Computed values

[hybrid DFT (HSE06)] SrTiB2O6 (10-14) (R-3), terminated by O over O and B, from the bulk band edges: surface IP = 7.92 eV
[DFT (r2SCAN)] AgInP2O7 (silver indium diphosphate) (P21/c), (1 1 -1) slab, terminated by 2 O (out of 5 O) over O (out of PO2), P, Ag, Ag, O, PO (out of PO2), 3 O (out of 5 O) and O, from the bulk band edges: surface IP = 8.21 eV
[r2SCAN+D3(BJ)] LiBa2CuP2 (P-6m2), (11-20) surface, 10.7 Å film: surface IP = 3.02 eV
[hybrid DFT (HSE06)] BiCaO3 (11-20) (R3), terminated by 2 O over O, from the bulk band edges: surface IP = 5.97 eV
[DFT (PBEsol)] Ca2MnO4 (dicalcium manganate), (010) slab, slab thickness of about 14 Å, indexed in the ordered cell, Ca atoms nearest the surface replaced with Pb: IP = 4.57 eV
[DFT (r2SCAN)] Zn3K2O4 (1 1 0) (C2/c): surface IP = 3.09 eV
[r2SCAN+U] Ba3NiTa2O9 (P-3m1), (01-12) surface, ending in half a plane of O over Ba, from the bulk band edges: surface IP = 5.75 eV
[r2SCAN+rVV10] Cs2SiAs2 (Ibam), (130) surface, ending in Cs over As and CsAs, from the bulk band edges: surface IP = 1.85 eV
[DFT (r2SCAN)] thortveitite-type magnesium pyroarsenate (1 1 1), terminated by O over O and Mg, from the bulk band edges: surface IP = 7.82 eV
[hybrid DFT (HSE06)] TiSmO3 (0 1 0) (Pnma), terminated by half a plane of SmO over O, from the bulk band edges (remark: 4f levels left out): surface IP = 2.95 eV
[hybrid DFT (HSE06)] Sr3MoN4 (C2/c), (100) surface, ending in N over N and Sr, from the bulk band edges: surface IP = 4.90 eV
[DFT (r2SCAN)] yavapaiite-type BaGeP2O8 (0 0 1), terminated by half a plane of Ba over O, from the bulk band edges: surface IP = 4.14 eV
[hybrid DFT (HSE06)] Lu2BaO4 (1 0 0) (Fd-3m), terminated by half a plane of Ba over 2 O, from the bulk band edges: surface IP = 5.03 eV
[hybrid DFT (HSE06)] PX-phase PTO (1 1 0), terminated by Pb over O, from the bulk band edges: surface IP = 5.57 eV [observed: PbTiO3 (P4mm): surface ionisation energy = 6.9 eV (valence band maximum relative to vacuum)]
[hybrid DFT (HSE06)] Ca2YSbO6 (R-3), (01-12) surface, ending in CaO over CaO, from the bulk band edges: surface IP = 5.83 eV
[hybrid DFT (HSE06)] tetragonal lead tellurite (1 0 0), terminated by O over O and Pb2Te2, from the bulk band edges: surface IP = 6.26 eV
[DFT (r2SCAN)] rutile magnesium fluoride (1 0 1) (P42/mnm), terminated by F over Mg, from the bulk band edges: surface IP = 9.39 eV
[DFT (r2SCAN)] Mn3La11C18 (11-20) (R-3), terminated by half a plane of La over 3 C, from the bulk band edges: surface IP = 2.41 eV
[HISS] CuSrAs, (11-20) slab, slab thickness of about 8 Å, indexed in the ordered cell, As atoms nearest the surface replaced with P: IP = 3.52 eV
[DFT (r2SCAN)] TaFr2OCl5 (1 0 0) (I4mm), 10.6 Å thin film: surface IP = 6.96 eV
[hybrid DFT (HSE06)] MnSrF6 (0001) (R-3), terminated by half a plane of Sr over 3 F, from the bulk band edges: surface IP = 10.20 eV
[hybrid DFT (HSE06)] Sb3AsS6, neutral V(S) (site 5 of 6) in a sheet, 40-atom supercell (remark: doubtful): IP = 5.58 eV
[DFT (r2SCAN)] Si2BP (1 0 1) (I-42d), terminated by half a plane of Si over P, from the bulk band edges: surface IP = 5.19 eV
[DFT (r2SCAN)] AgYbO2 (01-15) (R-3m), terminated by half a plane of Ag over O, from the bulk band edges: surface IP = 4.71 eV